Simulation summary

Within DFT-r2SCAN, Zr₄O₅N₂ [P1, #1] is found to have an elastic modulus c11 of 353 GPa, an elastic modulus c12 of 166 GPa, an elastic modulus c13 of 162 GPa, an elastic modulus c22 of 366 GPa, an elastic modulus c23 of 142 GPa and an elastic modulus c33 of 368 GPa.
Within DFT-r2SCAN, Ba7Ti2Ta4O21 [R-3m] (at 300 K) is found to have a median heat-carrier MFP of 22 nm, a median group velocity of heat-carrying phonons of 2.5 km s⁻¹ and a median relaxation time of heat-carrying phonons of 8.4 ps.